[MACE-MPA-0 (machine-learned potential)] monoclinic Ir2CoAlY2 (C2/m): unit cell volume (Z = 2) = 211.1 Å³, volume per atom = 17.60 Å³
[r2SCAN+rVV10] RbCaNdCl6 (P-31c): unit cell volume = 599.0 Å³, number of formula units Z = 2, volume per atom = 33.28 Å³
[LDA] CsCdN3O6 (R3): unit cell volume (hexagonal axes) = 435.4 Å³, number of formula units Z = 3
[r²SCAN] Sr7Ge2Te2S7 (P3m1): unit cell volume = 988.9 Å³, number of formula units Z = 2
[PBEsol] rhombohedral AgNO3 (R-3c): unit cell volume (hexagonal axes) = 384.4 Å³, number of formula units Z = 6
[r²SCAN] orthorhombic MnLi14N5 (Cmcm): unit cell volume = 884.8 Å³, number of atoms in the cell = 80
[PBE] monoclinic Ga5AlAs6 (Cm): unit cell volume (Z = 2) = 573.9 Å³, volume per atom = 23.91 Å³
[MACE-MPA-0 (machine-learned potential)] monoclinic ordered W0.5Mo0.5 (C2/m): unit cell volume = 253.7 Å³, number of atoms in the cell = 16
[SevenNet-l3i5 (machine-learned potential)] cubic AuPdRb2F6 (Fm-3m): unit cell volume = 701.0 Å³, number of atoms in the cell = 40
[r²SCAN] rhombohedral MgCs4As2 (R-3m): unit cell volume (hexagonal axes, Z = 3) = 1033 Å³
[r²SCAN] Ru3Ta4O14 (P42/mnm): unit cell volume = 475.9 Å³, number of formula units Z = 2
[r²SCAN] tetragonal CdRe2Ti3 (P4/mmm): unit cell volume (6 atoms) = 97.74 Å³